Crystal & Symmetry & Theory & Remark & Formation energy [eV per atom] \\
\hline
monoclinic PdZrSe$_2$ & P2$_1$/c & r2SCAN+rVV10 & - & -1.06 \\
ZrTiTe4 & P2/m & r2SCAN+rVV10 & - & -0.93 \\
cubic Hf$_6$AuSn & Pm-3 & HSE06 & - & -0.25 \\
C17H16ClNO & P21 & r2SCAN+rVV10 & - & -0.10 \\
monoclinic Mg$_3$Zn$_4$Te$_7$ & Cm & r2SCAN+SOC & doubtful: it includes the strain energy of another functional's geometry & -0.75 \\
InSiTe & R-3m & r2SCAN+rVV10 & - & -0.19 \\
cubic Rb$_2$CaMgF$_6$ & Fm-3m & HSE06 & - & -3.48 \\
tetragonal EuBiO$_2$Br$_2$ & P4mm & r2SCAN+rVV10 & - & -2.02 \\